First-principles data

Zn₄Ag₂Sr₃ (C2/m) by DFT (r2SCAN) => electrons per atom (filled shells, Ag 4d) 9.9, band centre from the Fermi level (filled shells, Ag 4d) -5.09 eV, electrons per atom (filled shells, Zn 3d) 10, band centre from the Fermi level (filled shells, Zn 3d) -7.43 eV
EuCN2 (Pnma) by r²SCAN shifted to the HSE06 gap => refractive index at 589 nm (along a) 2.18, refractive index at 589 nm (along b) 2.09, refractive index at 589 nm (along c) 2.43
BeGa2O4 (I-42d), temperature: 300 by Boltzmann equation in PET-MAD, on a structure that the potential relaxed and DFT didn't => share of the lattice thermal conductivity that is tunnelling between modes at 300 K by the Boltzmann equation in a learned potential 1.43 %, share of the heat-carrying phonons' scattering that is by four-phonon collisions at 300 K by the Boltzmann equation in a learned potential 3.4 %, free path beyond which half of the heat is carried at 300 K by the Boltzmann equation in a learned potential 84.1 nm, lattice thermal conductivity along a at 300 K by the Boltzmann equation in a learned potential 23.34 W/(m K), lattice thermal conductivity along b at 300 K by the Boltzmann equation in a learned potential 23.34 W/(m K), lattice thermal conductivity along c at 300 K by the Boltzmann equation in a learned potential 26.80 W/(m K)
Al₁₂Pd₇Sr₂ (P6̄) by DFT (r2SCAN) => formation energy -0.73 eV/atom